Simulation summary

| compound | space group | system | method | remark | result |
|---|---|---|---|---|---|
| SmNiGe | Pnma | - | r²SCAN | - | L* 71; a* 2; yellowness (b*) 1; CIE 1976 a,b chroma 2 |
| LiBaVF6 | C2 | - | r2SCAN+U | - | magnetization M 0.22 μ_B/atom |
| Ti4Co2Ni3 | C2/m | - | r²SCAN | metallic, and in good metals electrons carry most of the heat | bulk/shear modulus ratio 2.99; longitudinal wave velocity 5.79 km/s; v_t 2.79 km/s; Debye-averaged speed of sound 3.13 km/s; T_D 397 K; κ_L,min 1.1 W/(m K) |
| Si2CN4 | Aea2 | uniaxial strain ε = -2.4% along [100] | optB88-vdW | - | computed smallest direct gap 4.471 eV |
| NaSmRhTaO6 | P21/m | - | HSE06, on the structure from r2SCAN, of the electrons alone, at long wavelengths | - | index of refraction calculated with HSE06 2.287; HSE06 birefringence 0.035 |
| La2PdPt4Al3 | P-4m2 | - | r²SCAN | - | formation energy per atom -1.10 eV/atom |
| SrRu2SiP | I4mm | (100) surface, slab thickness = 4.1 Å | GGA-PBEsol | - | E_surf 1.92 J/m^2 |
| HfCuIn | P63mc | - | r²SCAN | - | lowest zone-center optical phonon frequency (negative if imaginary) 99.56 cm⁻¹ |
| Fr2LiPmI6 | Fm-3m | - | r2SCAN+rVV10 shifted to the HSE06 gap | - | direct absorption onset at α = 10 μm⁻¹ 4.26 eV; α_direct at λ = 589 nm 0.00 per μm; ideal solar conversion efficiency of a 0.5 micron thick PV cell without phonon-assisted absorption 0.0 % |
| ThRuHg | Cmcm | - | r²SCAN | - | principal EFG component V_zz at the Ru site -13.1 ×10²¹ V/m²; electric field gradient asymmetry η at the ruthenium nucleus 0.28 |
| GaAs/ZnSeTe (Te content 25%) heterojunction, (110) orientation, at the in-plane lattice constant of GaAs | - | - | HSE06 + SOC | - | valence band discontinuity ΔE_v (positive if higher in GaAs) 0.480 eV; computed E_g(GaAs) 1.30 eV; computed E_g(ZnSe0.75Te0.25) 1.95 eV |
| Rb4Pb9 | P21/m | - | r²SCAN | - | mean atoms-in-molecules (AIM) basin volume for Rb 34.6 Å^3; mean atoms-in-molecules (AIM) basin volume for Pb 45.9 Å^3 |
| V6SiC3 | P21/m | - | r²SCAN | - | atomic volume 10.8 A^3/atom |
| MgPd4Ga3 | R-3m | - | r²SCAN | - | width of the hyperbolic frequency range 0.00 eV; average interband dielectric loss factor ε″ over the 800–2500 nm band 24 |
| K3YSb2Te6 | C2/m | - | r2SCAN+rVV10 | - | electron effective mass along b 0.30 m0; electron effective mass m_e* along the a direction 0.32 m0; m_e* (⊥ ab) 5.4 m0 |
| ferroelectric LiTaO3 | R3c | Mo on Li's site | DD-RSH-CAM | - | (+2/+1) thermodynamic transition level above the valence band edge 5.26 eV; (+2/+1) thermodynamic transition level below the conduction band edge 1.42 eV; (+1/-1) thermodynamic transition level above the valence band edge 5.46 eV; (+1/-1) thermodynamic transition level below the conduction band edge 1.22 eV |
| Ni2VSe4 | P-42m | - | r2SCAN+rVV10 | - | principal EFG component V_zz at the Ni site 4.17 ×10²¹ V/m²; electric field gradient asymmetry η at the nickel nucleus 0.02; magnitude of the Ni quadrupole coupling constant 16.3 MHz; Ni NQR frequency ν_NQR (highest line) 8.16 MHz; principal EFG component V_zz at the V site 1.30 ×10²¹ V/m²; electric field gradient asymmetry η at the vanadium nucleus 0.00 |
| BaMg2Bi2 | P-3m1 | temperature: 900, bands: hse06, carriers: holes, doping: 19 | perturbation theory (r2SCAN) | - | high-frequency dielectric constant used as input to AMSET 10.6 |
| 2H-molybdenum diselenide | P63/mmc | bromine atom occupying a selenium lattice site | r2SCAN+rVV10 with HSE06 band edges | The perfect crystal gains by a distortion that a defect or a carrier set off in another calculation, so it is probably unstable at 0 K, and these numbers are for the undistorted form | emission FWHM at 300 K for hole capture in charge state 0 0.19 eV |
| C7H7NO6Sr | P-1 | - | r2SCAN + SOC | - | hole-band spin splitting 0.00 meV; valence-band spin-splitting coefficient α 0.00 eV Å; spin-orbit-induced spin splitting in the conduction band 0.00 meV; conduction-band spin-splitting coefficient α 0.00 eV Å |
| GeC | R-3m | +1.5% biaxial strain in the (10-10) plane | GGA-PBEsol | - | strain energy 6.658 meV per atom; mean in-plane normal stress in the tension-positive convention 5.852 GPa |
| Cd2SbBr2 | P21 | - | r²SCAN | - | formation energy per atom -0.68 eV/atom |
| MnIr3 | I4/mmm | - | r²SCAN | - | plasma frequency 4.49 eV; rms band velocity at the Fermi level 3.47 ×10⁵ m/s; ρ_0 × λ 9.56 ×10⁻¹⁶ Ω m²; ħω_p,min 2.85 eV; Drude plasma energy (maximum over directions) 5.11 eV; ρ_0λ along the best axis 7.66 ×10⁻¹⁶ Ω m² |
| Al12Si | Im-3 | (110) surface, outermost layer half a layer of Si, subsurface Al | r²SCAN | - | scalar surface stress ½ Tr f (positive if tensile) 1.0 N/m |